- V4CrRu3 (P4/mmm): PET-OMat-S (machine-learned potential) unit cell volume (8 atoms) 106.0 Å³
- trigonal Zn2PBr (No. 156): PBE+D3(BJ) cell volume 93.64 Å³, number of formula units Z 1
- hexagonal NbCr6Ge6 (No. 191): PBEsol unit cell volume (13 atoms) 173.7 Å³
- Y2SiO5 (Pnma): PBEsol cell volume (32 atoms) 473.6 Å³
- monoclinic Y6Si3Te2S (No. 12): TM conventional cell volume 602.1 Å³, number of atoms in the cell 24
- orthorhombic CaHg3STe3 (No. 38): SCAN unit-cell volume 550.9 Å³, number of formula units Z 2
- monoclinic Pb2CdTeSe2 (No. 5): PBEsol (remark: doubtful: it relaxed to a cell whose proportions differ from the given one's by over 8%) unit cell volume (12 atoms) 337.6 Å³
- orthorhombic Rb2TlAsO4 (No. 44): mBEEF volume of the unit cell 340.4 Å³, number of atoms in the cell 16
- monoclinic Cs2Cd2O3 (No. 14): r2SCAN unit-cell volume (14 atoms) 289.8 Å³
- RbSn2P2 (R-3m): r2SCAN unit cell volume (hexagonal axes) 413.1 Å³, number of formula units Z 3
- orthorhombic NdNi4Cu (No. 65): PBEsol unit cell volume (Z = 2) 161.8 Å³, volume per atom 13.48 Å³
- trigonal Sr2AgAs2H (No. 156): r2SCAN cell volume V 143.0 Å³, number of formula units Z 1
- cubic LiTaPtCd (No. 216): HSE12s volume of the unit cell (16 atoms) 250.6 Å³, volume per atom 15.66 Å³
- orthorhombic Nb3PtN (No. 47): r²SCAN+SOC unit cell volume (5 atoms) 74.20 Å³
- monoclinic CdIn2Te2Se2 (No. 5): r2SCAN unit cell volume 461.4 Å³, number of formula units Z 2
- Heusler MnFe2Ge: LDA unit cell volume (16 atoms) 171.8 Å³
- hexagonal Sc3Ir2Sn3 (No. 189): PET-OMat-S (machine-learned potential) conventional cell volume (Z = 1) 162.1 Å³
- cinnabar (HgS) (P3221): rev-vdW-DF2 unit cell volume (6 atoms) 144.9 Å³
- cubic Li2AuGa (No. 216): PBEsol unit cell volume 231.3 Å³, number of formula units Z 4
- orthorhombic MoZr2N (No. 71): r2SCAN volume of the unit cell 134.2 Å³, number of atoms in the cell 8, volume per atom 16.77 Å³
- In5N3P2 (R3m): MACE-MPA-0 (machine-learned potential) unit cell volume (hexagonal axes, Z = 3) 598.5 Å³
- orthorhombic Mn2GeSi2 (No. 54): r2SCAN cell volume V 268.8 Å³, number of formula units Z 4
- cubic SnPtGe (No. 216): r²SCAN+rVV10 volume of the conventional unit cell 244.0 Å³, number of formula units Z 4
- rhombohedral WSiC2 (No. 160): r²SCAN+SOC volume of the unit cell (hexagonal axes, Z = 3) 139.3 Å³